Calculated properties

TaNb2Mo3 (space group P4/mmm); r2SCAN; average Bader volume of Ta 15.6 Å³; average Bader volume of Nb 15.0 Å³; average Bader volume of Mo 18.1 Å³
Cu9Ni2La3 (space group Immm, No. 71); r2SCAN; average Bader volume of La 20.8 Å³; average Bader volume of Ni 14.3 Å³; average Bader volume of Cu 15.5 Å³